DFT (r2SCAN) run on TiGeSb [P4/nmm] finished: resistivity rise at 300 K = 0.38 % per K, resistivity at 77 K = 3.2 μΩ cm, resistivity of 8nm wire along best of three axes at 300 K = 38 μΩ cm, current weighted mean free path at 300 K = 7.4 nm, Drude lifetime at 300 K = 12 fs, electronic thermal conductivity by Wiedemann Franz at 300 K = 29 W/(m K)
DFT (r2SCAN) run on RhIn3 [P4_2/mnm] finished: resistivity rise at 300 K = 0.34 % per K, resistivity at 77 K = 16 μΩ cm, resistivity of 8nm wire along best of three axes at 300 K = 100 μΩ cm, current weighted mean free path at 300 K = 6.6 nm, Drude lifetime at 300 K = 10 fs, electronic thermal conductivity by Wiedemann Franz at 300 K = 10 W/(m K)
DFT (r2SCAN) run on Pd2In [Pnma] finished: resistivity rise at 300 K = 0.35 % per K, resistivity at 77 K = 2.1 μΩ cm, resistivity of 8nm wire along best of three axes at 300 K = 15 μΩ cm, current weighted mean free path at 300 K = 13 nm, Drude lifetime at 300 K = 16 fs, electronic thermal conductivity by Wiedemann Franz at 300 K = 68 W/(m K)
DFT (r2SCAN) run on Sc3Ni6Al2 [Im-3m] finished: resistivity rise at 300 K = 0.38 % per K, resistivity at 77 K = 6.0 μΩ cm, resistivity of 8nm wire along best of three axes at 300 K = 80 μΩ cm, current weighted mean free path at 300 K = 5.5 nm, Drude lifetime at 300 K = 18 fs, electronic thermal conductivity by Wiedemann Franz at 300 K = 14 W/(m K)
DFT (r2SCAN) run on L12 TiAl3 [Pm-3m] finished: resistivity rise at 300 K = 0.41 % per K, resistivity at 77 K = 0.86 μΩ cm, resistivity of 8nm wire along best of three axes at 300 K = 23 μΩ cm, current weighted mean free path at 300 K = 9.3 nm, Drude lifetime at 300 K = 12 fs, electronic thermal conductivity by Wiedemann Franz at 300 K = 68 W/(m K)
DFT (r2SCAN) run on ErCoC2 [Amm2] finished: resistivity rise at 300 K = 0.45 % per K, resistivity at 77 K = 4.7 μΩ cm, resistivity of 8nm wire along best of three axes at 300 K = 60 μΩ cm, current weighted mean free path at 300 K = 5.2 nm, Drude lifetime at 300 K = 18 fs, electronic thermal conductivity by Wiedemann Franz at 300 K = 14 W/(m K)
DFT (r2SCAN) run on ScPdZn [Cmcm] finished: resistivity rise at 300 K = 0.36 % per K, resistivity at 77 K = 2.9 μΩ cm, resistivity of 8nm wire along best of three axes at 300 K = 23 μΩ cm, current weighted mean free path at 300 K = 8.0 nm, Drude lifetime at 300 K = 12 fs, electronic thermal conductivity by Wiedemann Franz at 300 K = 42 W/(m K)
DFT (r2SCAN) run on B2 ZrOs finished: resistivity rise at 300 K = 0.37 % per K, resistivity at 77 K = 0.54 μΩ cm, resistivity of 8nm wire along best of three axes at 300 K = 25 μΩ cm, current weighted mean free path at 300 K = 58 nm, Drude lifetime at 300 K = 51 fs, electronic thermal conductivity by Wiedemann Franz at 300 K = 180 W/(m K)
DFT (r2SCAN) run on Mg2Tl [P-62m] finished: resistivity rise at 300 K = 0.35 % per K, resistivity at 77 K = 4.6 μΩ cm, resistivity of 8nm wire along best of three axes at 300 K = 19 μΩ cm, current weighted mean free path at 300 K = 7.5 nm, Drude lifetime at 300 K = 8.0 fs, electronic thermal conductivity by Wiedemann Franz at 300 K = 33 W/(m K)